TM run on CdGa2O4 in P-42m, #111 finished: unit cell volume (7 atoms) = 99.30 Å³
r²SCAN+D4 run on NbO2I in Pnma, #62 finished: unit cell volume (16 atoms) = 313.1 Å³
DFT-PBEsol run on Ta2AuAl in I4/mmm, #139 finished: unit cell volume (Z = 2) = 132.0 Å³
SevenNet-0 (machine-learned potential) run on NaAu3VTe4 in P-43m, #215 finished: unit cell volume = 287.9 Å³, number of atoms in the cell = 9
DFT-PBEsol run on LaAuZn3 in I4mm finished: unit cell volume = 195.3 Å³, number of formula units Z = 2
r²SCAN+rVV10 run on MgPNS2 in P4_2/mcm, #132 finished: unit cell volume = 400.6 Å³, number of atoms in the cell = 20
DFT-r2SCAN run on Hf2Pt3 in I4/mmm, #139 finished: unit cell volume = 176.2 Å³, number of formula units Z = 2
BEEF-vdW run on SrAu2Sn2 in P2_1/m, #11 finished: unit cell volume (10 atoms) = 269.6 Å³
DFT-r2SCAN run on CsTcO4 in Pnma, #62 finished: unit cell volume (Z = 4) = 487.2 Å³
DFT-PBEsol run on VFeNi2 in P4/mmm, #123 (remark: doubtful) finished: unit cell volume = 43.15 Å³, number of atoms in the cell = 4
DFT-r2SCAN run on ZnHg3SeTe3 in R3m, #160 finished: unit cell volume (hexagonal axes) = 773.4 Å³, number of formula units Z = 3
PBE+D3(BJ) run on ZrMoSe2Te2 in Pm, #6 finished: unit cell volume = 285.4 Å³, number of formula units Z = 2
DFT-PBEsol run on TaRuP in F-43m, #216 finished: unit cell volume = 194.4 Å³, number of atoms in the cell = 12
DFT-r2SCAN run on Sc5As4Se in Immm, #71 finished: unit cell volume (20 atoms) = 409.4 Å³, volume per atom = 20.47 Å³
PET-MAD-S 1.6 (machine-learned potential) run on Na2NI in P-6m2, #187 finished: unit cell volume = 200.1 Å³, number of atoms in the cell = 8
DFT-PBEsol run on Ca3PbAg4Bi4 in Cm, #8 finished: unit cell volume (Z = 2) = 622.9 Å³